Calculated properties

According to a dielectric-dependent hybrid with spin–orbit coupling, a Ba0.5Sr0.5Zr0.5Ge0.5O3/SrxPb1−xHfO3 (x = 0.5) heterostructure, (001) orientation, at the in-plane lattice constant of Sr0.5Pb0.5HfO3 (remark: this method failed a lab check: barrier for electrons) has an electron barrier from Ba0.5Sr0.5Zr0.5Ge0.5O3 into Sr0.5Pb0.5HfO3 of -0.778 eV.
At the HSE06 with spin–orbit coupling level, an InxGa1−xAs (x = 0.25)/Al0.125Ga0.875As0.9375P0.0625 heterostructure, (001) orientation, at the in-plane lattice constant of GaAs shows an electron barrier from In0.25Ga0.75As into Al0.125Ga0.875As0.9375P0.0625 of 0.340 eV, a hole barrier from In0.25Ga0.75As into Al0.125Ga0.875As0.9375P0.0625 of 0.201 eV, a calculated energy gap of In0.25Ga0.75As of 0.950 eV and a calculated energy gap of Al0.125Ga0.875As0.9375P0.0625 of 1.49 eV.
According to HSE06 with spin–orbit coupling, Al0.875Ga0.125As0.875P0.125/Al0.3125Ga0.6875As on GaAs(110) has an electron barrier from Al0.875Ga0.125As0.875P0.125 into Al0.3125Ga0.6875As of 0.121 eV, a hole barrier from Al0.875Ga0.125As0.875P0.125 into Al0.3125Ga0.6875As of -0.382 eV, a calculated energy gap of Al0.875Ga0.125As0.875P0.125 of 1.980 eV and a calculated energy gap of Al0.3125Ga0.6875As of 1.719 eV.
According to HSE06 with spin–orbit coupling, an Al0.8125Ga0.1875As0.9375P0.0625/AlAs heterostructure, (001) orientation, at the in-plane lattice constant of GaAs has an electron barrier from Al0.8125Ga0.1875As0.9375P0.0625 into AlAs of -0.093 eV, a hole barrier from Al0.8125Ga0.1875As0.9375P0.0625 into AlAs of 0.080 eV, a calculated energy gap of Al0.8125Ga0.1875As0.9375P0.0625 of 1.984 eV and a calculated energy gap of AlAs of 1.971 eV.